First-principles data

When RuMnYGe2 (I-4m2, No. 119) is calculated with DFT-r2SCAN, the C11 is 199 GPa, the C12 is 91.7 GPa, the C13 is 87.1 GPa, the C33 is 204 GPa, the C44 is 77.7 GPa and the C66 is 80.8 GPa.
We ran DFT-r2SCAN on AlSiO4H (P2_1/c, No. 14) and found that its C44 is 146 GPa, its C55 is 165 GPa, its C66 is 96.8 GPa, its C15 is -35.8 GPa, its C25 is -35.0 GPa and its C35 is -7.1 GPa.
We ran DFT-r2SCAN on K3Nb3O12B2 (P31m, No. 157) and found that its C11 is 294 GPa, its C12 is 111 GPa, its C13 is 66.7 GPa, its C33 is 143 GPa, its C44 is 22.2 GPa and its C15 is -1.2 GPa.
We ran r2SCAN+U on NiP2O7 (P21) and found that its C46 is -28.1 GPa.
When Co3MnTi2 (Cmmm, No. 65) is calculated with DFT-r2SCAN, the C11 is 297 GPa, the C12 is 79.9 GPa, the C13 is 110 GPa, the C22 is 302 GPa, the C23 is 110 GPa and the C33 is 288 GPa.
We ran DFT-r2SCAN on Ni12ZnB5 (Immm) and found that its C44 is 78.1 GPa, its C55 is 119 GPa and its C66 is 109 GPa.
When Mg2InTaO6 (R3) is calculated with DFT-r2SCAN, the C11 is 302 GPa, the C12 is 127 GPa, the C13 is 101 GPa, the C33 is 274 GPa, the C44 is 83.2 GPa and the C14 is 9.9 GPa.
We ran DFT-r2SCAN on Sc8CAs3S3 (R-3m, No. 166) and found that its C11 is 162 GPa, its C12 is 42.5 GPa, its C13 is 55.9 GPa, its C33 is 159 GPa, its C44 is 73.6 GPa and its C14 is -15.1 GPa.
We ran r2SCAN+rVV10 on Ge2SiSe4 (P2_1/c, No. 14) and found that its C44 is 15.3 GPa, its C55 is 20.7 GPa, its C66 is 10.9 GPa, its C15 is 0.8 GPa, its C25 is -1.1 GPa and its C35 is 0.3 GPa.
When VSr2N3 (Cmcm, No. 63) is calculated with DFT-r2SCAN, the C44 is 60.3 GPa, the C55 is 45.9 GPa and the C66 is 25.4 GPa.
When CoCu2F6 (Cc, No. 9) is calculated with r2SCAN+U, the C11 is 107 GPa, the C12 is 57.9 GPa, the C13 is 55.8 GPa, the C22 is 115 GPa, the C23 is 50.7 GPa and the C33 is 67.0 GPa.
We ran r2SCAN+rVV10 on Y2Sc4Te9 (P-3c1) and found that its C11 is 76.7 GPa, its C12 is 35.8 GPa, its C13 is 40.7 GPa, its C33 is 83.5 GPa, its C44 is 29.4 GPa and its C14 is -5.4 GPa.
We ran r2SCAN+rVV10 on C28H28Cl2Sn2 (P-1, No. 2) and found that its C45 is -2.0 GPa, its C46 is -2.3 GPa and its C56 is -1.3 GPa.
When C6H12O14P2Zn (P-1, No. 2) is calculated with r2SCAN+rVV10, the C24 is -4.6 GPa, the C25 is -1.6 GPa, the C26 is 1.9 GPa, the C34 is -1.5 GPa, the C35 is -15.5 GPa and the C36 is -3.3 GPa.
We ran DFT-r2SCAN on AgTiZr (P4/nmm, No. 129) and found that its C11 is 144 GPa, its C12 is 100 GPa, its C13 is 83.8 GPa, its C33 is 167 GPa, its C44 is 48.0 GPa and its C66 is 62.6 GPa.
We ran DFT-r2SCAN on VTiCrSe4 (Cm, No. 8) and found that its C46 is 5.7 GPa.
We ran DFT-r2SCAN on NbVMn4 (F-43m) and found that its C11 is 198 GPa, its C12 is 48.2 GPa and its C44 is 86.2 GPa.
We ran DFT-r2SCAN on Al3Cu2Sr4 (C2/m, No. 12) and found that its C44 is 13.3 GPa, its C55 is 21.7 GPa, its C66 is 22.9 GPa, its C15 is -4.2 GPa, its C25 is -4.8 GPa and its C35 is 8.5 GPa.
We ran r2SCAN+rVV10 on MnS2 (P-3m1, No. 164) and found that its C11 is 143 GPa, its C12 is 24.7 GPa, its C13 is 13.8 GPa, its C33 is 31.0 GPa, its C44 is 10.0 GPa and its C14 is -5.1 GPa.
We ran DFT-r2SCAN on Zn2Co3Ta (Cmmm, No. 65) and found that its C11 is 335 GPa, its C12 is 58.7 GPa, its C13 is 114 GPa, its C22 is 323 GPa, its C23 is 119 GPa and its C33 is 266 GPa.
When Mg2Ca6N (Fm-3m, No. 225) is calculated with DFT-r2SCAN, the C11 is 36.9 GPa, the C12 is 24.1 GPa and the C44 is 26.0 GPa.
When AlNi8Sc3 (R3m, No. 160) is calculated with DFT-r2SCAN, the C11 is 256 GPa, the C12 is 124 GPa, the C13 is 106 GPa, the C33 is 275 GPa, the C44 is 56.2 GPa and the C14 is -14.1 GPa.
When C8H6O6Pb (P-1, No. 2) is calculated with r2SCAN+rVV10, the C44 is 28.5 GPa, the C55 is 7.0 GPa, the C66 is 10.8 GPa, the C14 is -0.6 GPa, the C15 is 1.8 GPa and the C16 is 2.9 GPa.
When CrIn2TeO8 (Cmmm, No. 65) is calculated with DFT-r2SCAN, the C11 is 464 GPa, the C12 is 40.2 GPa, the C13 is 165 GPa, the C22 is 293 GPa, the C23 is 101 GPa and the C33 is 397 GPa.